Simulation summary

Cd3Zn2S3Se2 (No. 8) by PBEsol -> unit cell volume 472.8 Å³, number of formula units Z 2
VPd5 (No. 65) by r2SCAN -> volume of the conventional unit cell (12 atoms) 176.5 Å³
B1 ZrC by r2SCANh -> unit cell volume 104.2 Å³, number of formula units Z 4
NiFeHfO5 (No. 33) by r2SCAN+U -> unit cell volume 702.1 Å³, number of atoms in the cell 64
In6S7 (No. 11) by PBE -> unit-cell volume 627.4 Å³, number of formula units Z 2
Sr4ZrPb3O12 (No. 2) by r2SCAN -> unit cell volume (20 atoms) 289.9 Å³
MnThU3N8 (No. 107) by r2SCAN -> volume of the unit cell (26 atoms) 327.1 Å³
CaPbTe2 (No. 166) by PET-OMat-S (machine-learned potential) -> unit cell volume (hexagonal axes) 412.5 Å³, number of formula units Z 3, volume per atom 34.37 Å³